## monoclinic AlTaO4 (aluminium tantalate) in P2/c, No. 13
CHGNet 0.3.0+D3(BJ) (machine-learned potential) results
unit-cell volume (Z = 2): 121.6 Å³

## hexagonal BaPdAs in P-6m2, No. 187
r2SCAN+rVV10 results
unit-cell volume: 77.34 Å³
number of atoms in the cell: 3

## hexagonal Hf4InC2Bi in P-6m2, No. 187
MACE-MPA-0 (machine-learned potential) results
unit-cell volume (Z = 1): 144.5 Å³
volume per atom: 18.06 Å³

## ZnBeSe2 in Pm
r²SCAN results
unit-cell volume (16 atoms): 318.1 Å³

## rhombohedral Zr2TiVC4 in R3m, No. 160
r²SCAN results
unit-cell volume (hexagonal axes): 270.3 Å³
number of formula units Z: 3
volume per atom: 11.26 Å³

## orthorhombic HfMn2Co3Sb3 in Imm2, No. 44
r²SCAN results
unit-cell volume (18 atoms): 313.9 Å³
volume per atom: 17.44 Å³

## tetragonal K3O(NO2) in I4cm, No. 108
r²SCAN results
unit-cell volume: 531.2 Å³
number of atoms in the cell: 28
volume per atom: 18.97 Å³

## orthorhombic MgMoO4 (magnesium molybdate) in Imm2, No. 44
GGA-PBE results
unit-cell volume: 1092 Å³
number of atoms in the cell: 36